Simulation summary

In$_{3}$IrLa$_{3}$Ge$_{2}$ in P$\bar{6}$2m, hexagonal by DFT (r2SCAN) -> volume of the conventional unit cell (9 atoms) 221.4 Å³